Calculated properties

monolayer GaS on NbN(100) | r²SCAN+rVV10 | spacing: 2.656 Å | work function of the contact: 3.177 eV | change of vacuum level on adding the sheet: 0.746 eV
Bi (0001)–rutile-structured SnO2 (110) interface | r²SCAN+rVV10 | spacing: 2.06 Å
Re (0001)–scheelite-structured LiYF4 (112) interface | r²SCAN+rVV10 | spacing: 2.21 Å
Ag (001)–wolframite-structured ZnWO4 (010) interface | r²SCAN+rVV10 | spacing: 2.23 Å
Ir(111) on Al2SiO5(001) (andalusite structure) | r²SCAN+rVV10 | spacing: 2.02 Å
In (101)–thortveitite-structured Y2Si2O7 (110) interface | r²SCAN+rVV10 | spacing: 2.56 Å
Ta(110) on CoSi2(111) (fluorite structure) | r²SCAN+rVV10 | spacing: 2.01 Å
Sn (100)–thortveitite-structured Y2Si2O7 (111) interface | r²SCAN+rVV10 | spacing: 2.37 Å